Computed values

O₈PbTiZr₂ [P2, No. 3] by r2SCAN => volume of the conventional unit cell (Z = 1) 146.0 Å³, volume per atom 12.17 Å³
MgAs2 [I4122] by r2SCAN => volume of the conventional unit cell 290.5 Å³, number of atoms in the cell 12, volume per atom 24.21 Å³
MoS₄Zr [P6̄m2, No. 187] by GFN1-xTB (tight binding) (remark: doubtful: it relaxed to a cell whose proportions differ from the given one's by over 8%) => volume of the conventional unit cell (6 atoms) 116.8 Å³
As₂S₂Se [Cm, No. 8] by r2SCAN => volume of the conventional unit cell (10 atoms) 296.4 Å³, volume per atom 29.64 Å³
AsTe₂Tl [R3̄m, No. 166] by r2SCAN => volume of the conventional unit cell (hexagonal axes, Z = 3) 371.4 Å³, volume per atom 30.95 Å³
C₂NRuW₂ [Amm2, No. 38] by SOGGA => volume of the conventional unit cell 119.5 Å³, number of atoms in the cell 12, volume per atom 9.960 Å³
HfTa2ZrSi4 [Pmm2] by LDA => volume of the conventional unit cell 130.6 Å³, number of formula units Z 1, volume per atom 16.32 Å³
AgCuLi [Imma, No. 74] by LAK => volume of the conventional unit cell (Z = 4) 211.0 Å³